First-principles data

crystal & theory & remark & result & experimental value \\
\hline
junction between Ge and AlSb$_{0.125}$P$_{0.875}$ on GaAs(110) & HSE06 + SOC & - & valence band step from AlSb0.125P0.875 to Ge 1.208 eV; calculated E$_{g}$(Ge) 0.711 eV; calculated E$_{g}$(AlSb0.125P0.875) 1.683 eV & - \\
junction between Al$_{0.5625}$In$_{0.4375}$P and Ga$_{0.5}$Al$_{0.5}$As on GaAs(001) & HSE06 + SOC & - & valence band step from Ga0.5Al0.5As to Al0.5625In0.4375P -0.532 eV; calculated E$_{g}$(Al0.5625In0.4375P) 2.177 eV; calculated E$_{g}$(Ga0.5Al0.5As) 1.956 eV & - \\
GaAs/Hg0.5Zn0.5S on GaAs(110) & HSE06 + SOC & - & valence band step from Hg$_{0.5}$Zn$_{0.5}$S to GaAs 1.021 eV; calculated E$_{g}$(GaAs) 1.304 eV; calculated E$_{g}$(Hg$_{0.5}$Zn$_{0.5}$S) 1.574 eV & - \\
junction between β-Ga$_{1.75}$Al$_{0.25}$O$_{3}$ and β-Al$_{0.5}$In$_{0.25}$Ga$_{1.25}$O$_{3}$ on β-Al$_{0.5}$In$_{0.25}$Ga$_{1.25}$O$_{3}$(010) & a dielectric-dependent hybrid + SOC & this method failed a lab check: barrier for holes & valence band step from β-Al0.5In0.25Ga1.25O3 to β-Ga1.75Al0.25O3 -0.064 eV & - \\
Al0.4375Ga0.5625As0.375P0.625/MgS on GaAs(110) & HSE06 + SOC & - & valence band step from MgS to Al$_{0.4375}$Ga$_{0.5625}$As$_{0.375}$P$_{0.625}$ 2.34 eV; calculated E$_{g}$(Al$_{0.4375}$Ga$_{0.5625}$As$_{0.375}$P$_{0.625}$) 1.95 eV; calculated E$_{g}$(MgS) 4.53 eV & - \\
junction between β-Ga$_{1.75}$In$_{0.25}$O$_{3}$ and β-Ga$_{0.75}$Al$_{1.25}$O$_{3}$ on β-Ga$_{2}$O$_{3}$(010) & a dielectric-dependent hybrid + SOC & this method failed a lab check: barrier for holes & valence band step from β-Ga0.75Al1.25O3 to β-Ga1.75In0.25O3 0.0318 eV & - \\
junction between Pb$_{0.5}$Ca$_{0.5}$SnO$_{3}$ and KTaO$_{3}$ on PrScO$_{3}$(001) & a dielectric-dependent hybrid + SOC & - & valence band step from KTaO3 to Pb0.5Ca0.5SnO3 0.639 eV; calculated E$_{g}$(Pb0.5Ca0.5SnO3) 3.30 eV; calculated E$_{g}$(KTaO$_{3}$) 3.68 eV & - \\
KNbO3/K0.5Na0.5SbO3 on SrTiO3(001) & a dielectric-dependent hybrid + SOC & - & valence band step from K$_{0.5}$Na$_{0.5}$SbO$_{3}$ to KNbO$_{3}$ 0.554 eV; calculated E$_{g}$(KNbO$_{3}$) 2.98 eV; calculated E$_{g}$(K$_{0.5}$Na$_{0.5}$SbO$_{3}$) 2.54 eV & - \\
junction between β-In$_{0.5}$Al$_{0.5}$GaO$_{3}$ and β-Ga$_{1.5}$Al$_{0.5}$O$_{3}$ on β-Ga$_{2}$O$_{3}$(010) & a dielectric-dependent hybrid + SOC & this method failed a lab check: barrier for holes & valence band step from β-Ga1.5Al0.5O3 to β-In0.5Al0.5GaO3 0.158 eV & - \\
junction between GaN and AlN on Al$_{0.875}$Ga$_{0.125}$N(0001) & HSE06 + SOC & this method failed a lab check: barrier for holes & valence band step from AlN to GaN 0.846 eV & the interface of AlN with GaN: valence band offset = 0.7 eV (in size, XPS) \\
NaTaO3/KNbO3 on KNbO3(001) & a dielectric-dependent hybrid + SOC & - & valence band step from KNbO$_{3}$ to NaTaO$_{3}$ -0.194 eV; calculated E$_{g}$(NaTaO$_{3}$) 4.049 eV; calculated E$_{g}$(KNbO$_{3}$) 2.889 eV & - \\
junction between PbTiO$_{3}$ and CaHfO$_{3}$ on SrTiO$_{3}$(001) & a dielectric-dependent hybrid + SOC & - & valence band step from CaHfO$_{3}$ to PbTiO$_{3}$ 1.43 eV; calculated E$_{g}$(PbTiO$_{3}$) 2.41 eV; calculated E$_{g}$(CaHfO$_{3}$) 6.71 eV & - \\
GaSb/Hg0.3125Zn0.6875Se0.5Te0.5 on GaSb(110) & HSE06 + SOC & - & valence band step from Hg$_{0.3125}$Zn$_{0.6875}$Se$_{0.5}$Te$_{0.5}$ to GaSb 0.757 eV; calculated E$_{g}$(GaSb) 0.593 eV; calculated E$_{g}$(Hg$_{0.3125}$Zn$_{0.6875}$Se$_{0.5}$Te$_{0.5}$) 0.952 eV & - \\
junction between Sr$_{0.5}$Ba$_{0.5}$ZrO$_{3}$ and Y$_{0.5}$La$_{0.5}$LuO$_{3}$ on SrZr$_{0.25}$Sn$_{0.75}$O$_{3}$(001) & a dielectric-dependent hybrid + SOC & - & valence band step from Y0.5La0.5LuO3 to Sr0.5Ba0.5ZrO3 -1.08 eV; calculated E$_{g}$(Sr0.5Ba0.5ZrO3) 5.58 eV; calculated E$_{g}$(Y0.5La0.5LuO3) 6.44 eV & - \\
junction between β-Ga$_{1.75}$In$_{0.25}$O$_{3}$ and β-Al$_{0.25}$In$_{0.25}$Ga$_{1.5}$O$_{3}$ on β-Ga$_{2}$O$_{3}$(−201) & a dielectric-dependent hybrid + SOC & this method failed a lab check: barrier for holes & valence band step from β-Al0.25In0.25Ga1.5O3 to β-Ga1.75In0.25O3 0.0255 eV & - \\
LaGa0.75Sc0.25O3/LaAl0.25Sc0.75O3 on LaGa0.75Sc0.25O3(001) & a dielectric-dependent hybrid + SOC & - & valence band step from LaAl$_{0.25}$Sc$_{0.75}$O$_{3}$ to LaGa$_{0.75}$Sc$_{0.25}$O$_{3}$ -0.084 eV; calculated E$_{g}$(LaGa$_{0.75}$Sc$_{0.25}$O$_{3}$) 6.467 eV; calculated E$_{g}$(LaAl$_{0.25}$Sc$_{0.75}$O$_{3}$) 6.293 eV & - \\